Within r2SCAN+U, farringtonite-type Co3(PO4)2 (space group P21/c) (at 600 K) is found to have a lattice contribution to the thermal conductivity of 2.0 W/mK, a phonon thermal conductivity of the isotopically pure crystal of 2.0 W/mK, a lattice thermal conductivity at a grain size of 100 nm of 1.8 W/mK, a thermal diffusivity due to phonons of 0.70 mm²/s, a volumetric heat capacity at constant volume of 2.94 MJ/(m³ K) and a heat-capacity-weighted anharmonic linewidth (% of frequency) of 4.8.
Within r2SCAN+rVV10, amorphous Sb₀.₀₈Se₀.₉₂ is found to have a mass per unit volume of 4.383 g/cm³, a Young modulus of 12.080 GPa and a bond length averaged over all bonds of 2.426 Å.
Within DFT-r2SCAN, Ta₂V₃W (space group R3̄m) is found to have an elastic stiffness constant C11 of 345 GPa, an elastic stiffness constant C12 of 167 GPa, an elastic stiffness constant C13 of 171 GPa, an elastic stiffness constant C33 of 368 GPa, an elastic stiffness constant C44 of 97.5 GPa and an elastic stiffness constant C14 of 6.7 GPa.
Within DFT-HSE06, the O 1s core level of ordered Ba₀.₈₇₅Sr₀.₁₂₅TiO₃ (space group I4mm) is found to have a BE relative to the VBM of 526.40 eV.